Simulation summary

| Compound | Space group | System | Functional | Linear specific heat coefficient γ [mJ/(mol K²)] |
|---|---|---|---|---|
| Cu3Au-type Pt₃V | - | +3% biaxial strain in the (001) plane | PBEsol+DMFT | 44.08 |
| LaPd2In | R-3m | - | PBEsol+DMFT | 5.152 |